DFT results

| Compound | Symmetry | Theory | Remark | Result |
|---|---|---|---|---|
| tetragonal Cu1 Sc5 Se4 | I4/m, No. 87 | Boltzmann equation in the hybrid HSE06 | without scattering by electrons; metallic, and in good metals electrons carry most of the heat; the lattice part leaves out scattering by electrons, so may be too high | ratio of the best direction's lattice thermal conductivity to the worst's at 300 K by the Boltzmann equation in HSE06 1.33; lattice thermal conductivity in its worst direction at 300 K by the Boltzmann equation in HSE06 13.29 W/(m K); mean lattice thermal conductivity at 300 K by the Boltzmann equation in HSE06 14.76 W/(m K); mean lattice thermal conductivity in HSE06 at 300 K in grains of 20 nm 6.55 W/(m K) |
| orthorhombic Au1 La3 O1 | Pnma, No. 62 | Boltzmann equation in the hybrid HSE06 | without scattering by electrons; metallic, and in good metals electrons carry most of the heat; the lattice part leaves out scattering by electrons, so may be too high | ratio of the best direction's lattice thermal conductivity to the worst's at 300 K by the Boltzmann equation in HSE06 1.08; lattice thermal conductivity in its worst direction at 300 K by the Boltzmann equation in HSE06 1.50 W/(m K); mean lattice thermal conductivity in HSE06 at 300 K 1.57 W/(m K) |